According to r2SCAN shifted to the HSE06 gap, rhombohedral YSm3Li4Se8 (R-3m) has a refractive index at 589 nm (across c) of 2.73 and a refractive index at 589 nm (along c) of 2.58.
According to HSE06, Pt interstitial migration in hexagonal BN (neutral charge state) has a migration barrier (within the (0 0 1) plane) of 0.25 eV.
At the r²SCAN level, tetragonal Ga6AgLa (P4/mmm) shows a unscreened plasma energy of free electrons of 4.43 eV, a least unscreened plasma energy over polarisations of 3.43 eV, a lowest plasmon of 13.40 eV, a plasmonic quality −ε1/ε2 at 633 nm of 0.06, a sunlight absorbed by an opaque piece of 34 % and a daylight through a 10 nm film of 18 %.
According to HSE06, monoclinic URb3Cs2O6 (C2/m) has a calculated band gap of 0.86 eV.